r2SCAN+rVV10 run on C20H44Li2N4 (space group P-1) finished: bulk over shear modulus = 2.33, longitudinal sound speed = 4.02 km/s, transverse sound speed = 2.10 km/s, mean sound speed = 2.35 km/s, Debye temperature = 356 K, minimum lattice thermal conductivity = 1.2 W/(m K)
r2SCAN run on La4ON3 (space group Cmmm) (remark: metallic, and in good metals electrons carry most of the heat) finished: bulk over shear modulus = 1.88, longitudinal sound speed = 5.69 km/s, transverse sound speed = 3.17 km/s, mean sound speed = 3.53 km/s, Debye temperature = 400 K, minimum lattice thermal conductivity = 0.97 W/(m K)
r2SCAN+rVV10 run on Cu-MOF-74 (C8H2Cu2O6) finished: bulk over shear modulus = 2.67, longitudinal sound speed = 4.82 km/s, transverse sound speed = 2.41 km/s, mean sound speed = 2.70 km/s, Debye temperature = 286 K, minimum lattice thermal conductivity = 0.68 W/(m K)
r2SCAN run on Fe2Ni3Zn (space group P4/mmm) (remark: metallic, and in good metals electrons carry most of the heat) finished: bulk over shear modulus = 2.26, longitudinal sound speed = 5.82 km/s, transverse sound speed = 3.07 km/s, mean sound speed = 3.44 km/s, Debye temperature = 456 K, minimum lattice thermal conductivity = 1.3 W/(m K)
r2SCAN run on Nb4Ni4Si7 (space group I4/mmm) (remark: metallic, and in good metals electrons carry most of the heat) finished: bulk over shear modulus = 1.77, longitudinal sound speed = 7.38 km/s, transverse sound speed = 4.19 km/s, mean sound speed = 4.65 km/s, Debye temperature = 588 K, minimum lattice thermal conductivity = 1.6 W/(m K)
r2SCAN run on Ti2Ni2InBi (space group I-42d) finished: bulk over shear modulus = 1.95, longitudinal sound speed = 5.01 km/s, transverse sound speed = 2.77 km/s, mean sound speed = 3.08 km/s, Debye temperature = 351 K, minimum lattice thermal conductivity = 0.86 W/(m K)
r2SCAN+U run on CaMn(BO3)2 (space group R-3) finished: bulk over shear modulus = 1.95, longitudinal sound speed = 8.09 km/s, transverse sound speed = 4.46 km/s, mean sound speed = 4.97 km/s, Debye temperature = 686 K, minimum lattice thermal conductivity = 2.0 W/(m K)
r2SCAN run on Nb2Pd9Cu (space group P4/mmm) (remark: metallic, and in good metals electrons carry most of the heat) finished: bulk over shear modulus = 2.35, longitudinal sound speed = 5.25 km/s, transverse sound speed = 2.73 km/s, mean sound speed = 3.06 km/s, Debye temperature = 370 K, minimum lattice thermal conductivity = 0.98 W/(m K)